TiGe (Cmcm, #63) / MACE-MPA-0 (machine-learned potential) / unit-cell volume: 128.3 Å³ / number of formula units Z: 4
BaCa5Ga2O2 (I4/mmm, #139) / AM05 / unit-cell volume (20 atoms): 457.4 Å³ / volume per atom: 22.87 Å³
MgZn2Ga3 (Cmmm, #65) / PBEsol+D3(BJ) / unit-cell volume (Z = 2): 188.3 Å³
Zr2Nb2C3 (C2/m) / r²SCAN+rVV10 / unit-cell volume (14 atoms): 191.9 Å³ / volume per atom: 13.71 Å³